Simulation summary

We ran Boltzmann equation in r²SCAN on barium aluminum oxide (Ba3Al4O9) (space group P-1) (temperature: 300) and found that its isotropic average of the lattice thermal conductivity tensor at room temperature (Boltzmann transport, r2SCAN meta-GGA) is 2.62 W m-1 K-1, its minimum over directions of the lattice thermal conductivity κl at room temperature from r2SCAN Boltzmann transport is 2.29 W m-1 K-1, its max/min LTC anisotropy at room temperature (DFT-r2SCAN + BTE) is 1.31, its r2SCAN average phonon linewidth-to-frequency ratio at room temperature is 2.0 % and its ratio of coherence conductivity κc to total lattice thermal conductivity κL at room temperature (BTE with the r2SCAN functional) is 15.00 %.
We ran r²SCAN+rVV10 shifted to the HSE06 gap on HfTl2Sb2O6 (space group C2/m) and found that its computed excess of the optical onset over the energy gap is 0.58 eV, its optical absorption edge at 10 μm⁻¹ (direct transitions only) is 3.20 eV, its absorption coefficient at 589 nm from direct transitions is 1.5 per μm and its photovoltaic efficiency limit of a 0.5 μm film from direct optical transitions is 14.1 %.
When CoGe2(201) on Ba3As2O8(01-12) is calculated with r²SCAN+rVV10, the closest atomic contact across the interface is 2.00 Å and the interfacial dipole is 1.90 eV.
When O replacing As in ZnBeGe2As4 (space group I-42m) is calculated with r²SCAN with HSE06 band edges (remark: further charges may be stable), the number of unpaired spins in charge state 0 is 1 and the number of unpaired spins in charge state -1 is 0.00.
When chalcopyrite GaAlAs2 (space group I-42d) is calculated with HSE06 hybrid DFT, the computed minimum direct band gap is 2.07 eV.
When V2MoFe intermetallic (space group P4/mmm) is calculated with r2SCAN meta-GGA, the interband ε2 at 3 eV is 25 and the interband ε2 at 5 eV is 11.
When the Th3B2N3(111) surface (space group Cmmm) is calculated with r²SCAN+rVV10, the E_surf is 1.7 J/m2.
When rhenium aluminum germanide (Re6AlGe) (space group Pm-3) is calculated with DFT-LDA (remark: doubtful: it includes the strain energy of another functional's geometry), the heat of formation is 0.3 eV atom⁻¹.
When barium lanthanum aluminum oxide (Ba3LaAl2O8) (space group P2/c) is calculated with r2SCAN meta-GGA, the number of electrons in occupied 3p states per Al atom is 0.7, the centroid of the occupied Al 3p PDOS (E_VBM = 0) is -2.24 eV, the number of electrons in occupied 2p states per O atom is 5.1 and the centroid of the occupied O 2p PDOS (E_VBM = 0) is -1.30 eV.
We ran r²SCAN+rVV10 on yttrium tin tantalum nitride (YSn2TaN4) (space group C2/m) and found that its computed minimum direct band gap is 1.46 eV.
We ran r²SCAN+D4, with independent particles on As8Se3 (space group R-3m) (gap: HSE06) and found that its thickness needed to block 193 nm light to OD 3 is 52 nm, its index of refraction of the film at 193 nm is 0.79 and its k (film, λ = 193 nm) is 2.18.
When SrLiTeI (space group R-3m) is calculated with r²SCAN+rVV10, the depth of the monolayer conduction band minimum below the vacuum level is 3.08 eV, the monolayer thickness excluding van der Waals radii is 11.33 Å, the lattice strain on going from bulk to free-standing monolayer is 0.0 %, the interlayer spacing in the crystal is 14.69 Å and the shortest interlayer contact is 4.32 Å.
We ran r²SCAN+rVV10 on lanthanum iridium bromide (LaIrBr) (space group P-3m1) and found that its number of electrons in occupied 4p states per Br atom is 5.3 and its Br 4p-band center vs. EF (occupied states) is -4.26 eV.
We ran rVV10 on cinnabar-type HgSe ((11-20) biaxial strain, ε = +3%) and found that its computed bandgap energy is 0.6 eV. Experiment gives unstrained HgSe (F-43m) a band gap of 0.0 eV (zero-gap material).
We ran rSCAN on barium antimonide (Ba2Sb) (space group Fm-3m) (fixed Ba2As cell) and found that its density of states within about 0.2 eV of the Fermi energy is 0.671 states/eV per atom and its mean Fermi speed is 3.726 10⁵ m/s.
We ran r2SCAN meta-GGA on VPd5Al (space group P4/mmm) (remark: metallic, and in good metals electrons carry most of the heat) and found that its Pugh ratio (K/G) is 2.30, its compressional wave velocity is 5.19 km/s, its sound velocity vT (shear mode) is 2.72 km/s, its average elastic wave velocity vm is 3.05 km/s, its Debye characteristic temperature is 366 K and its amorphous limit of the lattice thermal conductivity is 0.97 W m-1 K-1.
When cesium thulium plutonium sulfide (Cs3Tm3PuS8) (space group R-3m) is calculated with r²SCAN+rVV10, the volume per atom is 29 Å^3/atom.
When the (101) surface of Ti2VPd (space group P4/mmm) (ending in half a plane of V over Ti) is calculated with r2SCAN meta-GGA, the m_loc of the uppermost V sites is 2.30 μB.
We ran DFT (PBEsol) on the orthorhombic MnCsO4(001) surface (thickness t = 11.9 Å) and found that its surface EA is 5.1 eV.
We ran r²SCAN+rVV10 with HSE06 band edges on a missing Al atom in ordered AlSb0.25As0.75 (space group P-43m) (at the allowed chemical potentials that minimize its formation energy) (remark: further charges may be stable) and found that its defect formation energy E^f for a mid-gap Fermi level is 3.21 eV.
When Sr2Ag (space group C2/m) is calculated with r2SCAN meta-GGA, the formation energy relative to the convex hull is 7 meV/atom, the energy of cohesion is 2.34 eV atom⁻¹, the electronic density of states at the Fermi level N(EF) is 0.77 per eV per atom and the crystal density is 3.93 g/cm^3.
When YAu6Ga intermetallic (space group C2/m) is calculated with r2SCAN meta-GGA, the ρ × λ (worst axis) is 25.1 ×10⁻¹⁶ Ω m².
We ran HSE06 hybrid DFT on CaF2-type Al2Pt ([001], [110] shear strain component = +1.12%) and found that its density of states within about 0.2 eV of the Fermi energy is 0.336 states/eV per atom, its mean Fermi speed is 11.73 10⁵ m/s, its strain energy Es is 0.513 meV/atom and its shear stress component is 0.809 GPa.
We ran PET-OMat-S (machine-learned potential) on ScPSe (space group I4/mmm) and found that its bulk modulus is 79 GPa.
When potassium bismuth copper sulfide (KBi2CuS4) (space group Cmc21) is calculated with r2SCAN meta-GGA, the absolute value of the nuclear quadrupole coupling constant of copper is 42.1 MHz and the highest zero-field quadrupole resonance frequency of the Cu nuclei is 21.5 MHz.
We ran r²SCAN+rVV10 on P4/nmm TaMoN(001) on Fm-3m SrSe(100) (remark: this method failed a lab check: work of separation) and found that its work of separation W_sep is 0.749 J/m2.
When NASICON-type KZr2As3O12 is calculated with r2SCAN meta-GGA, the heat of formation is -2.3 eV atom⁻¹.
When ordered Cd0.5Zn0.5Sb (space group Pca21) is calculated with r2SCAN meta-GGA, the heat of formation is -0.1 eV atom⁻¹.
When C15 Co2Nb is calculated with LAK (remark: doubtful: the average over energy may be far from the value at the Fermi level itself, and can even change the other way), the density of states within about 0.2 eV of the Fermi energy is 1.400 states/eV per atom.
When Ba5B3O9F (space group Pnma) is calculated with r2SCAN meta-GGA, the heat of formation is -3.1 eV atom⁻¹.
When CSe2 (space group P42/mnm) (at 3 GPa) is calculated with rVV10, the min. optical phonon freq. at Γ (imag. as negative) is 52.46 1/cm.
When Bi3SbS6 (space group R3) is calculated with HSE06 hybrid DFT, the computed minimum direct band gap is 1.66 eV.